Sc4Bi2AsTe [No. 10] was studied in r²SCAN+rVV10, where its Sc 3d PDOS at EF (states/eV/Sc atom) equals 0.54, its Bi 6s PDOS at EF (states/eV/Bi atom) equals 0.002, its Bi 6p PDOS at EF (states/eV/Bi atom) equals 0.092, its As 4s PDOS at EF (states/eV/As atom) equals 0.003, its As 4p PDOS at EF (states/eV/As atom) equals 0.050 and its Te 5s PDOS at EF (states/eV/Te atom) equals 0.004.

SrLaCu10 [No. 47] was studied in r²SCAN, where its Sr 4d PDOS at EF (states/eV/Sr atom) equals 0.53, its La 5d PDOS at EF (states/eV/La atom) equals 1.16, its La 4f PDOS at EF (states/eV/La atom) equals 0.086 and its Cu 3d PDOS at EF (states/eV/Cu atom) equals 0.12.

α-scandium was studied in r²SCAN, where its Sc 3d PDOS at EF (states/eV/Sc atom) equals 0.75.

Cu6CoSnS8 [No. 216] was studied in r²SCAN, where its Cu 3d PDOS at EF (states/eV/Cu atom) equals 0.69, its Co 3d PDOS at EF (states/eV/Co atom) equals 1.02, its Sn 5s PDOS at EF (states/eV/Sn atom) equals 0.008, its Sn 5p PDOS at EF (states/eV/Sn atom) equals 0.037 and its S 3p PDOS at EF (states/eV/S atom) equals 0.69.

Ni3SiS4 [No. 5] was studied in r²SCAN, where its Ni 3d PDOS at EF (states/eV/Ni atom) equals 0.39, its Si 3p PDOS at EF (states/eV/Si atom) equals 0.026 and its S 3p PDOS at EF (states/eV/S atom) equals 0.090.

Within r²SCAN, Sr2RuTaO6 [No. 12] is found to have a Sr 4d PDOS at EF (states/eV/Sr atom) of 0.022, a Ru 4d PDOS at EF (states/eV/Ru atom) of 1.90, a Ta 5d PDOS at EF (states/eV/Ta atom) of 0.053 and an O 2p PDOS at EF (states/eV/O atom) of 0.11.

InGeTe [No. 166] was studied in r²SCAN+rVV10, where its In 5s PDOS at EF (states/eV/In atom) equals 0.002, its In 5p PDOS at EF (states/eV/In atom) equals 0.005, its Ge 4s PDOS at EF (states/eV/Ge atom) equals 0.003, its Ge 4p PDOS at EF (states/eV/Ge atom) equals 0.012, its Te 5s PDOS at EF (states/eV/Te atom) equals 0.001 and its Te 5p PDOS at EF (states/eV/Te atom) equals 0.017.

Fe3Co [No. 129] was studied in r²SCAN, where its Fe 3d PDOS at EF (states/eV/Fe atom) equals 0.36 and its Co 3d PDOS at EF (states/eV/Co atom) equals 0.13.

Mn6Ga2CN [Fm-3m] was studied in r²SCAN, where its Mn 3d PDOS at EF (states/eV/Mn atom) equals 0.37, its Ga 4s PDOS at EF (states/eV/Ga atom) equals 0.029, its Ga 4p PDOS at EF (states/eV/Ga atom) equals 0.099, its C 2p PDOS at EF (states/eV/C atom) equals 0.049 and its N 2p PDOS at EF (states/eV/N atom) equals 0.024.

Sc2Ru5ZnSi2 [No. 127] was studied in r²SCAN, where its Sc 3d PDOS at EF (states/eV/Sc atom) equals 0.33, its Ru 4d PDOS at EF (states/eV/Ru atom) equals 0.81, its Zn 3d PDOS at EF (states/eV/Zn atom) equals 0.037 and its Si 3p PDOS at EF (states/eV/Si atom) equals 0.12.

Within r²SCAN, Y2NiPd [P21/m] is found to have an Y 4d PDOS at EF (states/eV/Y atom) of 0.87, a Ni 3d PDOS at EF (states/eV/Ni atom) of 0.30 and a Pd 4d PDOS at EF (states/eV/Pd atom) of 0.11.

Within r²SCAN, NiAgZn2 [No. 123] is found to have a Ni 3d PDOS at EF (states/eV/Ni atom) of 0.48, an Ag 4d PDOS at EF (states/eV/Ag atom) of 0.040 and a Zn 3d PDOS at EF (states/eV/Zn atom) of 0.007.

Nb5Au4Si4 [No. 87] was studied in r²SCAN, where its Nb 4d PDOS at EF (states/eV/Nb atom) equals 0.79, its Au 5d PDOS at EF (states/eV/Au atom) equals 0.11 and its Si 3p PDOS at EF (states/eV/Si atom) equals 0.12.

Fe3Zn4 [P63/m] was studied in r²SCAN, where its Fe 3d PDOS at EF (states/eV/Fe atom) equals 0.56 and its Zn 3d PDOS at EF (states/eV/Zn atom) equals 0.008.

MnPd8Al2 [C2/m] was studied in r²SCAN, where its Mn 3d PDOS at EF (states/eV/Mn atom) equals 0.19, its Pd 4d PDOS at EF (states/eV/Pd atom) equals 0.28 and its Al 3p PDOS at EF (states/eV/Al atom) equals 0.31.

Ca2TaIr4Ga3 [P-4m2] was studied in r²SCAN, where its Ca 3d PDOS at EF (states/eV/Ca atom) equals 0.17, its Ta 5d PDOS at EF (states/eV/Ta atom) equals 0.54, its Ir 5d PDOS at EF (states/eV/Ir atom) equals 0.42, its Ga 4s PDOS at EF (states/eV/Ga atom) equals 0.051 and its Ga 4p PDOS at EF (states/eV/Ga atom) equals 0.33.

Within r²SCAN, Ta2Cr2CoNi [No. 38] is found to have a Ta 5d PDOS at EF (states/eV/Ta atom) of 0.92, a Cr 3d PDOS at EF (states/eV/Cr atom) of 0.89, a Co 3d PDOS at EF (states/eV/Co atom) of 0.77 and a Ni 3d PDOS at EF (states/eV/Ni atom) of 0.83.

Within r²SCAN, MgPd6Cu5 [No. 71] is found to have a Pd 4d PDOS at EF (states/eV/Pd atom) of 0.16 and a Cu 3d PDOS at EF (states/eV/Cu atom) of 0.16.

V6WRu5 [No. 65] was studied in r²SCAN, where its V 3d PDOS at EF (states/eV/V atom) equals 1.24, its W 5d PDOS at EF (states/eV/W atom) equals 0.19 and its Ru 4d PDOS at EF (states/eV/Ru atom) equals 0.51.

Within r²SCAN, Cu2Nb3Se6 [Cmc21] is found to have a Cu 3d PDOS at EF (states/eV/Cu atom) of 0.13, a Nb 4d PDOS at EF (states/eV/Nb atom) of 0.83 and a Se 4p PDOS at EF (states/eV/Se atom) of 0.11.

TaPd4Au3 [No. 12] was studied in r²SCAN, where its Ta 5d PDOS at EF (states/eV/Ta atom) equals 1.18, its Pd 4d PDOS at EF (states/eV/Pd atom) equals 0.29 and its Au 5d PDOS at EF (states/eV/Au atom) equals 0.15.

ordered W0.75Mo0.25 [No. 65] was studied in r²SCAN, where its W 5d PDOS at EF (states/eV/W atom) equals 0.33 and its Mo 4d PDOS at EF (states/eV/Mo atom) equals 0.42.

Within r²SCAN, Sc2HfS4 [No. 65] is found to have a Sc 3d PDOS at EF (states/eV/Sc atom) of 0.69, a Hf 5d PDOS at EF (states/eV/Hf atom) of 0.98 and a S 3p PDOS at EF (states/eV/S atom) of 0.086.

CsKReS4 [No. 11] was studied in r²SCAN+rVV10, where its Re 5d PDOS at EF (states/eV/Re atom) equals 1.29 and its S 3p PDOS at EF (states/eV/S atom) equals 0.38.